Computed values

formula & symmetry & functional & remark & electrical conductivity per relaxation time σ/τ of the undoped material at 600 K [×10¹⁸ per Ω m s] & electrical conductivity per relaxation time σ/τ of the undoped material at 900 K [×10¹⁸ per Ω m s] \\
\hline
ilmenite silver antimonate & No. 148 & r2SCAN with spin–orbit coupling & The undoped crystal's own electrons and holes change the coefficient by 10 μV/K or more up to 10¹⁹ per cm³ at 600 K and up to 10²⁰ at 900 K, and the second set's often at heavier doping and lower temperature too. Those values, of which some even have their sign reversed, hang on the gap, and on giving electrons and holes the same relaxation time. r2SCAN usually makes a gap too narrow. HSE06 gives these bands a gap of 1.79 eV & 0.035 & 0.45 \\